Within MACE-MPA-0 (machine-learned potential), Cs2KZrOH5 [I4mm] (uniaxial ε_[100] = +1%, ε_⊥ = 0) is found to have a strain energy E_s of 0.215 meV atom⁻¹ and a tension-positive uniaxial stress of 0.322 GPa. Within r2SCAN+rVV10, Ag2SnAsTe4 [P2/m] is found to have a Te 5p partial density of states at the Fermi level per eV per Te atom of 0.21. Hf4NbMoC6 [Amm2] was studied in PET-MAD-S 1.6 (machine-learned potential), where its mean atomic volume equals 11.9 Å³/atom. Within r2SCAN, K2WO4 [C2/m] is found to have a shear elastic modulus of 10 GPa and a Young's modulus (Y) of 27 GPa. CaPuO4 [R-3m] was studied in PBEsol (remark: without LO-TO splitting), where its highest phonon wavenumber at q = 0 (without LO–TO splitting) equals 646 cm⁻¹. K2NaAlF6 [Fm-3m] was studied in r2SCAN, where its total magnetic moment per atom equals 0.00 Bohr magnetons per atom. H in an interstitial position paired with C at the B position in zinc-blende BN was studied in PBE0, where its association energy for (C_B–H_i)^2+ formed from C_B^+ + H_i^+ (energy cost of separating the pair) equals -0.66 eV, its association energy for (C_B–H_i)^+ formed from C_B^+ + H_i^0 (energy cost of separating the pair) equals 1.75 eV, its association energy for (C_B–H_i)^0 formed from C_B^+ + H_i^- (energy cost of separating the pair) equals 3.12 eV and its association energy for (C_B–H_i)^2- formed from C_B^- + H_i^- (energy cost of separating the pair) equals 2.19 eV. SnB4O7 [Pmn2_1] (at a temperature of 300 K) was studied in r2SCAN, where its phonon frequency at 50% of cumulative κ_lat (grain size 100 nm) equals 261 cm⁻¹ and its phonon frequency at 90% of cumulative κ_lat (grain size 100 nm) equals 550 cm⁻¹. cobalt-iron-boron amorphous alloy (50 at.% Co, 36 at.% Fe and 14 at.% B) was studied in r2SCAN (remark: a learned potential made the glass), where its harmonic phonon specific heat at 100 K equals 0.230 J/(g K), its harmonic phonon specific heat at 150 K equals 0.324 J/(g K), its harmonic phonon specific heat at 200 K equals 0.378 J/(g K), its harmonic phonon specific heat at 250 K equals 0.410 J/(g K), its harmonic phonon specific heat at 300 K equals 0.430 J/(g K) and its harmonic phonon specific heat at 400 K equals 0.453 J/(g K). AgAlSiO4 [R3c] was studied in r2SCAN, where its distance to the convex hull equals 68 meV atom⁻¹, its atomisation energy per atom equals 5.69 eV atom⁻¹ and its D_calc equals 2.97 g/cm³. the TiAl(101)/Al2O3(11−20) (corundum type) interface was studied in r2SCAN+rVV10 with HSE06 band edges, where its Φ_Bn equals 3.03 eV. CaMnP2O7 [P-1] was studied in r2SCAN+U (remark: without LO-TO splitting), where its highest phonon wavenumber at q = 0 (without LO–TO splitting) equals 1170 cm⁻¹.